First-principles data

We ran DFT-r2SCAN on Cd7S3Te4 (R3m, No. 160) and found that its mass density is 5.362 g/cm³, its average nearest-neighbour interatomic distance is 2.664 Å, its unit-cell edge length a is 4.431 Å, its c-axis lattice parameter is 76.13 Å and its average Cd-site bond length (4 nearest neighbors) is 2.721 Å.

When Ag8Ir (I4/mmm, No. 139) is calculated with DFT-r2SCAN, the mass density is 11.57 g/cm³, the energy above the convex hull of competing phases is 165 meV atom⁻¹, the E_coh is 3.18 eV/atom and the DOS(E_F) is 0.35 per eV per atom.

We ran DFT-r2SCAN on GaAl5P4N2 (Cm) and found that its mass density is 2.966 g/cm³, its average nearest-neighbour interatomic distance is 2.094 Å, its unit-cell edge length a is 13.40 Å, its cell length b is 3.617 Å, its c-axis lattice parameter is 8.564 Å and its ∠(a, c) of the conventional cell is 105.9 °.

In the lab, Al2O3 (phase not stated) shows a cohesive energy of 3076 kJ/mol (298 K, enthalpy of atomisation at 298.15 K). In the lab, Al2O3 (θ, C2/m) shows a density of 3.69 g/cm³. We ran r2SCAN+rVV10 on theta-alumina (no spin) and found that its mass density is 3.63 g/cm³ and its E_coh is 6.55 eV/atom.

We ran DFT-r2SCAN on Al3Ti5 (I4/mcm, No. 140) and found that its mass density is 3.96 g/cm³, its E_coh is 4.61 eV/atom and its DOS(E_F) is 0.626 per eV per atom.

When Ti4ZnIn3 (P4/mmm) is calculated with DFT-r2SCAN, the mass density is 6.87 g/cm³, the energy above the convex hull of competing phases is 16 meV atom⁻¹, the E_coh is 3.68 eV/atom and the DOS(E_F) is 0.48 per eV per atom.

We ran DFT-r2SCAN on Bi3Pd12Zn (P4/mmm, No. 123) and found that its mass density is 12.33 g/cm³, its energy above the convex hull of competing phases is 2 meV atom⁻¹, its E_coh is 3.86 eV/atom and its DOS(E_F) is 0.25 per eV per atom.

We ran DFT-r2SCAN on Cu2KNbS4 (Ama2, No. 40) and found that its mass density is 3.40 g/cm³, its energy above the convex hull of competing phases is -8 meV atom⁻¹ and its E_coh is 4.35 eV/atom.

When CoFrSe3Yb (Cmcm, No. 63) is calculated with r2SCAN+rVV10, the mass density is 6.51 g/cm³ and the ΔH_f (incl. SOC) is -1.336 eV/atom.

When Sr3B2S6 (C2/c) is calculated with DFT-r2SCAN, the mass density is 3.07 g/cm³, the energy above the convex hull of competing phases is -17 meV atom⁻¹ and the E_coh is 4.84 eV/atom.

When Al2Pt2RhRu (P-4m2, No. 115) is calculated with DFT-r2SCAN, the mass density is 10.66 g/cm³, the average nearest-neighbour interatomic distance is 2.532 Å, the unit-cell edge length a is 3.904 Å, the c-axis lattice parameter is 6.623 Å and the average Rh-site bond length (4 nearest neighbors) is 2.652 Å.

When As4MgSn2Zn (I-4, No. 82) is calculated with DFT-HSE06, the mass density is 4.893 g/cm³, the average nearest-neighbour interatomic distance is 2.543 Å, the unit-cell edge length a is 5.980 Å, the c-axis lattice parameter is 11.90 Å, the avg. distance from Zn to its 4 NNs is 2.501 Å and the avg. distance from Mg to its 4 NNs is 2.605 Å.